Computed values

DFT (r2SCAN) run on scheelite EuVO4, evaluated at temperature T = 300 K finished: frequency at which the normalised accumulated lattice thermal conductivity reaches 50% = 62 1/cm, frequency at which the normalised accumulated lattice thermal conductivity reaches 90% = 208 1/cm
r2SCAN+U run on garnet-type Sr3Cr2Ge3O12, evaluated at temperature T = 600 K finished: frequency at which the normalised accumulated lattice thermal conductivity reaches 50% = 51 1/cm, frequency at which the normalised accumulated lattice thermal conductivity reaches 90% = 148 1/cm
r2SCAN+rVV10 run on orthorhombic Ga2Se3 [Imm2], at 300 K finished: frequency at which the normalised accumulated lattice thermal conductivity reaches 50% = 47 1/cm, frequency at which the normalised accumulated lattice thermal conductivity reaches 90% = 94 1/cm
r2SCAN+U run on NiSeO2 [P1], evaluated at temperature T = 600 K finished: frequency at which the normalised accumulated lattice thermal conductivity reaches 50% = 44 1/cm, frequency at which the normalised accumulated lattice thermal conductivity reaches 90% = 132 1/cm
DFT (r2SCAN) run on SmPO4 [P21/c], at 600 K finished: frequency at which the normalised accumulated lattice thermal conductivity reaches 50% = 64 1/cm, frequency at which the normalised accumulated lattice thermal conductivity reaches 90% = 472 1/cm
r2SCAN+U run on MnGa2O4 [Fd-3m], evaluated at temperature T = 600 K finished: frequency at which the normalised accumulated lattice thermal conductivity reaches 50% = 65 1/cm, frequency at which the normalised accumulated lattice thermal conductivity reaches 90% = 215 1/cm
DFT (r2SCAN) run on Gd2SiO5 [C2/c], at 600 K finished: frequency at which the normalised accumulated lattice thermal conductivity reaches 50% = 46 1/cm, frequency at which the normalised accumulated lattice thermal conductivity reaches 90% = 202 1/cm
r2SCAN+U run on CaMgNiF6 [P-31c], evaluated at temperature T = 600 K finished: frequency at which the normalised accumulated lattice thermal conductivity reaches 50% = 71 1/cm, frequency at which the normalised accumulated lattice thermal conductivity reaches 90% = 213 1/cm
r2SCAN+U run on BaNiO2 [Cmcm], evaluated at temperature T = 600 K finished: frequency at which the normalised accumulated lattice thermal conductivity reaches 50% = 204 1/cm, frequency at which the normalised accumulated lattice thermal conductivity reaches 90% = 429 1/cm
r2SCAN+rVV10 run on AlPSe [C2/m], evaluated at temperature T = 300 K finished: frequency at which the normalised accumulated lattice thermal conductivity reaches 50% = 57 1/cm, frequency at which the normalised accumulated lattice thermal conductivity reaches 90% = 144 1/cm
DFT (r2SCAN) run on Ba2CuUO6 [I4/m], at 300 K finished: frequency at which the normalised accumulated lattice thermal conductivity reaches 50% = 94 1/cm, frequency at which the normalised accumulated lattice thermal conductivity reaches 90% = 468 1/cm
DFT (r2SCAN) run on Sr4BiO7 [P2_1], evaluated at temperature T = 300 K finished: frequency at which the normalised accumulated lattice thermal conductivity reaches 50% = 36 1/cm, frequency at which the normalised accumulated lattice thermal conductivity reaches 90% = 112 1/cm
DFT (r2SCAN) run on SrLa2Ta2N6 [I4/mmm], at 600 K finished: frequency at which the normalised accumulated lattice thermal conductivity reaches 50% = 80 1/cm, frequency at which the normalised accumulated lattice thermal conductivity reaches 90% = 467 1/cm
r2SCAN+rVV10 run on Zn2Sn2SbP3 [C2], at 600 K finished: frequency at which the normalised accumulated lattice thermal conductivity reaches 50% = 45 1/cm, frequency at which the normalised accumulated lattice thermal conductivity reaches 90% = 87 1/cm
DFT (r2SCAN) run on Y3InS6 [Pnnm], evaluated at temperature T = 300 K finished: frequency at which the normalised accumulated lattice thermal conductivity reaches 50% = 58 1/cm, frequency at which the normalised accumulated lattice thermal conductivity reaches 90% = 156 1/cm
DFT (r2SCAN) run on BaAu2GeS4 [C222_1], evaluated at temperature T = 300 K finished: frequency at which the normalised accumulated lattice thermal conductivity reaches 50% = 29 1/cm, frequency at which the normalised accumulated lattice thermal conductivity reaches 90% = 71 1/cm
DFT (r2SCAN) run on CaLa2S2F4 [I4/mmm], evaluated at temperature T = 600 K finished: frequency at which the normalised accumulated lattice thermal conductivity reaches 50% = 67 1/cm, frequency at which the normalised accumulated lattice thermal conductivity reaches 90% = 193 1/cm
DFT (r2SCAN) run on cubic GaAs, evaluated at temperature T = 300 K finished: frequency at which the normalised accumulated lattice thermal conductivity reaches 50% = 62 1/cm, frequency at which the normalised accumulated lattice thermal conductivity reaches 90% = 132 1/cm
DFT (r2SCAN) run on Ba3Al2N4 [Pnna], at 600 K finished: frequency at which the normalised accumulated lattice thermal conductivity reaches 50% = 218 1/cm, frequency at which the normalised accumulated lattice thermal conductivity reaches 90% = 443 1/cm
DFT (r2SCAN) run on AlTaO4 [P21/c], at 600 K finished: frequency at which the normalised accumulated lattice thermal conductivity reaches 50% = 90 1/cm, frequency at which the normalised accumulated lattice thermal conductivity reaches 90% = 275 1/cm
r2SCAN+U run on Cu2NiO4 [C2/c], evaluated at temperature T = 600 K finished: frequency at which the normalised accumulated lattice thermal conductivity reaches 50% = 72 1/cm, frequency at which the normalised accumulated lattice thermal conductivity reaches 90% = 228 1/cm
DFT (r2SCAN) run on YScS3 [Pnma], evaluated at temperature T = 600 K finished: frequency at which the normalised accumulated lattice thermal conductivity reaches 50% = 61 1/cm, frequency at which the normalised accumulated lattice thermal conductivity reaches 90% = 248 1/cm
r2SCAN+rVV10 run on NbS2Br2 [C2/m], evaluated at temperature T = 300 K finished: frequency at which the normalised accumulated lattice thermal conductivity reaches 50% = 40 1/cm, frequency at which the normalised accumulated lattice thermal conductivity reaches 90% = 99 1/cm
DFT (r2SCAN) run on Ta2AlC MAX phase [P63/mmc], at 600 K finished: frequency at which the normalised accumulated lattice thermal conductivity reaches 50% = 109 1/cm, frequency at which the normalised accumulated lattice thermal conductivity reaches 90% = 171 1/cm
r2SCAN+U run on HfV2O6 [C2/m], evaluated at temperature T = 600 K finished: frequency at which the normalised accumulated lattice thermal conductivity reaches 50% = 61 1/cm, frequency at which the normalised accumulated lattice thermal conductivity reaches 90% = 547 1/cm
DFT (r2SCAN) run on MgHgS2 [R3m], at 300 K finished: frequency at which the normalised accumulated lattice thermal conductivity reaches 50% = 101 1/cm, frequency at which the normalised accumulated lattice thermal conductivity reaches 90% = 148 1/cm
r2SCAN+rVV10 run on CuPS4 [C2/c], evaluated at temperature T = 300 K finished: frequency at which the normalised accumulated lattice thermal conductivity reaches 50% = 78 1/cm, frequency at which the normalised accumulated lattice thermal conductivity reaches 90% = 219 1/cm
DFT (r2SCAN) run on CaSi2B2O8 [P-1], evaluated at temperature T = 300 K finished: frequency at which the normalised accumulated lattice thermal conductivity reaches 50% = 118 1/cm, frequency at which the normalised accumulated lattice thermal conductivity reaches 90% = 434 1/cm
r2SCAN+rVV10 run on CdAs2 [I4_122], evaluated at temperature T = 600 K finished: frequency at which the normalised accumulated lattice thermal conductivity reaches 50% = 30 1/cm, frequency at which the normalised accumulated lattice thermal conductivity reaches 90% = 95 1/cm
DFT (r2SCAN) run on AuSiAs [C2], evaluated at temperature T = 600 K finished: frequency at which the normalised accumulated lattice thermal conductivity reaches 50% = 45 1/cm, frequency at which the normalised accumulated lattice thermal conductivity reaches 90% = 85 1/cm
DFT (r2SCAN) run on Sr3Mo2N6 [Imm2], evaluated at temperature T = 600 K finished: frequency at which the normalised accumulated lattice thermal conductivity reaches 50% = 62 1/cm, frequency at which the normalised accumulated lattice thermal conductivity reaches 90% = 407 1/cm
DFT (r2SCAN) run on AgZnAlF6 [P-31c], evaluated at temperature T = 300 K finished: frequency at which the normalised accumulated lattice thermal conductivity reaches 50% = 49 1/cm, frequency at which the normalised accumulated lattice thermal conductivity reaches 90% = 214 1/cm